DFT (r2SCAN) gives ordered ScSb0.8As0.2 (I4/mmm) a ΔEf of -1.19 eV per atom. r²SCAN with HSE06 band edges predicts that Au/GaAs(001) (remark: this method failed a lab check: a barrier's change between two contacts on one III–V crystal; this method failed a lab check: a barrier's change between two nitrides or other such compounds on Si or Ge) has an electron Schottky barrier of 0.756 eV and a hole Schottky barrier of 0.469 eV. In experiments on Au on GaAs, the Schottky barrier for electrons is 0.9 eV (n-type, approximate value) and the Schottky barrier for holes is 0.42 eV (298 K, vacuum-cleaved surface, photoresponse). DFT (r2SCAN) gives MgVBe2 (Pmm2) a calculated density of 2.83 g/cm^3, a formation energy with respect to competing phases of 218 meV/atom, an atomization energy per atom of 3.46 eV per atom and an electronic DOS g(EF) of 0.36 per eV per atom. DFT (r2SCAN) predicts that CuMnGaSe3 (Cm) has a mean atoms-in-molecules (AIM) charge on Cu of 0.42 e, a mean atoms-in-molecules (AIM) charge on Mn of 1.11 e, a mean atoms-in-molecules (AIM) charge on Ga of 1.07 e and a mean atoms-in-molecules (AIM) charge on Se of -0.87 e. r²SCAN+rVV10 predicts that a film of SiO2(001) (P4_12_12) on triclinic HfZrO4(001) [baddeleyite (001)], coincidence cell 2 has a work of separation of 3.17 J m⁻², a minimum interfacial distance of 1.64 Å and a dipole-induced potential shift at the interface of 1.27 eV. OFR2 gives rock-salt TiC (Fm-3m) a magnetic moment of 0.00 Bohr magnetons per atom. sX-LDA predicts that GeSbSe3 (R-3) (+1% uniaxial strain along [1-100], other dimensions held) has a calculated bandgap of 0.36 eV. r²SCAN+rVV10 predicts that Ga8SbAs7 (F-43m) has a direction-averaged CLTE at 300 K (full QHA with r2SCAN) of 6.5 ppm/°C and a degree of cancellation of the positive thermal expansivity contribution by negative-γ phonon modes at T = 300 K (r2SCAN meta-GGA) of 8 %. DFT (r2SCAN) predicts that DyPd2Sn (Fm-3m) has a C11 of 153 GPa, a C12 of 105 GPa and a C44 of 23.5 GPa. r²SCAN+U shifted to the HSE06 gap predicts that Mg3V2Si4O14 (C2/c) has a refractive index at 589 nm nearly normal to the bc plane of 1.71, a n (E ∥ b, λ = 589 nm) of 1.74 and a n (λ = 589 nm, E at 4° to c) of 1.86. DFT (r2SCAN) gives Zr2Fe2Ni5 (C2/m) a shear elastic modulus of 67.5 GPa, a Young's modulus (Y) of 180 GPa, a Poisson ratio (ν) of 0.33, a calculated density of 8.28 g/cm^3, a bulk modulus of 176 GPa and an AU of 2.2. DFT (r2SCAN) gives VCuZn (I4mm) a colour parameter L* of 78, a CIELAB a* of -2, a b* (CIELAB color) of 0.00 and a CIELAB chroma C* of 2. DFT (r2SCAN) gives Ag8Ga2Al (C2/m) a real dielectric function ε1(633 nm) of -17 and an imaginary part of the dielectric constant at a wavelength of 633 nm of 13. hybrid DFT (HSE06) gives the (111) half-Heusler titanium nickel stannide surface (F-43m) (Ti termination above Ni, from the bulk band edges) a surface EA of 3.39 eV. DFT-LDA gives BaAgAuTe2 (Cmme) (remark: doubtful: it includes the strain energy of another functional's geometry) a ΔEf of -0.62 eV per atom. DFT (r2SCAN) gives Mg3MoO6 (R3) a bulk modulus B of 150 GPa. PBEsol+DMFT gives the (100) W4Mn surface (I4/m) (10.3 Å thick layer) a largest local d moment surviving at long times in the paramagnet of 2.938 μB and a maximum short-time (τ = 0) d-shell moment of 3.293 μB. r²SCAN+U predicts that CrNbO4 (Pbcn) has a magnetic moment of 0.00 Bohr magnetons per atom. DFT (r2SCAN) gives CsRhF6 (R-3) a distance to the convex hull of 0.0 meV/atom, an atomization energy per atom of 3.51 eV per atom and a calculated density of 4.17 g/cm^3. hybrid DFT (HSE06) predicts that NaMo2O2(PO4)(P2O7) (P2_1/c) has a maximum absolute local magnetic moment on Mo (atomic-sphere integration) of 0.42 μB. DFT (r2SCAN) predicts that Y8Si (C2/m) has a ΔEf of -0.18 eV per atom. hybrid DFT (HSE06) gives Sr3Ga2S6 (C2/c) a high-frequency dielectric constant ε∞ of 4.55, a real part of the refractive index of 2.13, an optical birefringence of 0.071, a normal-incidence reflectance below the band gap of 0.131 and an electronic polarizability αe of 35.2 Å³ per formula unit. r²SCAN+rVV10 gives La2Ge2Bi (P4/mbm) a closest Ge–Ge contact distance of 2.53 Å, a dNN(Ge–Bi) of 3.14 Å and a dNN(La–Ge) of 3.18 Å. r²SCAN with HSE06 band edges predicts that a Sn interstitial in ordered inverse spinel dizinc stannate (P4_122) has a transition level ε(2+/1+) measured from the VBM of 3.15 eV, a transition level ε(2+/1+) measured down from the CBM of 0.11 eV, a transition level ε(1+/0) measured from the VBM of 3.23 eV and a donor ionization energy (1+/0) of 0.03 eV.